Computed values

DFT-r2SCAN run on tetragonal Zn6NbSc in P4/mmm finished: electronic DOS at the Fermi energy = 0.49 per eV per atom